formula, space group, theory, remark, result
Hg3 S2 Se1, P63mc, PET-MAD-S 1.6 (machine-learned potential), -, volume of the conventional unit cell (Z = 2) 328.1 Å³
F2 Fe1 O3 Ru1, Amm2, r2SCAN meta-GGA, -, conventional cell volume 180.7 Å³; number of atoms in the cell 14
S1 Se1 Te1 Zn3, P3m1, r2SCAN meta-GGA, -, conventional cell volume (Z = 2) 282.3 Å³
Mg7InSn2, I4/mmm, r2SCAN meta-GGA, -, conventional cell volume 487.2 Å³; number of atoms in the cell 20
Cd2 Mg1 O5 Zn2, Imm2, r2SCAN meta-GGA, -, volume of the conventional unit cell 268.7 Å³; number of atoms in the cell 20
Nb1 Si6 V1 W1, I4mm, DFT (PBE), -, unit cell volume (18 atoms) 247.8 Å³; volume per atom 13.77 Å³
Sc4AlN5, I4/m, r2SCAN meta-GGA, -, unit-cell volume 216.4 Å³; number of formula units Z 2
B20 RuGe, -, r2SCAN meta-GGA, -, unit cell volume (Z = 4) 114.6 Å³
Hg2SiGeSe2, Pc, vdW-DF2, doubtful: it relaxed to a cell whose proportions differ from the given one's by over 8%, conventional cell volume 396.3 Å³; number of formula units Z 2; volume per atom 33.02 Å³
HgIn2Se4 (mercury indium selenide), P-42m, PET-OMAD-S (machine-learned potential), -, unit cell volume (Z = 1) 198.3 Å³
Cl4 I2 K2 Te1, C2/m, r2SCAN+rVV10, -, cell volume 596.5 Å³; number of formula units Z 2
Au3 Ca2 Si1, Pmm2, r2SCAN meta-GGA, -, cell volume 130.5 Å³; number of formula units Z 1